First-principles data

At the HSE06 with spin-orbit coupling level, Cs2GeI4 (space group Fmm2, no. 42) shows a theoretical band gap of 1.3 eV.
At the PBEsol+D3(BJ) level, a two-dimensional (2D) nanosheet of Ga2SeS (space group P-3m1, no. 164) (4 monolayers) shows a cleaving energy of 0.5 J/m^2.
According to PBEsol, Cd2SeS (space group Cm, no. 8) has a bulk modulus K of 56 GPa.
At the r2SCAN level, Al3Ni2Sc3Ge (space group P-6, no. 174) shows a theoretical band gap of 0.0 eV.
According to r²SCAN+rVV10, ZrBiCsS4 (space group Pmc2_1, no. 26) has a net magnetic moment μ of 0.0 μ_B/atom.
According to PBEsol, cubic FeVSb has a Hill-averaged shear modulus G_H of 64.03 GPa, an isotropic Young's modulus in the Voigt–Reuss–Hill (VRH) scheme of 171.6 GPa, a second-order elastic constant C11 of 311.1 GPa, a second-order elastic constant C12 of 112.5 GPa, a second-order elastic constant C44 of 47.38 GPa and a frequency of the highest optical mode at Γ in the computed cell of 330.2 cm-1.
At the r2SCAN level, L12 PbPt3 shows a calculated density of 19.19 g/cm³, an energy above the lowest-energy combination of other phases of 36 meV atom⁻¹, an atomization energy per atom of 5.08 eV per atom and a DOS at the Fermi level of 0.29 per eV per atom.
At the PBEsol level, AlGaIn2P4 (space group Cm, no. 8) ((001) biaxial strain, ε = -2%) (remark: doubtful) shows an ε(0) of 13.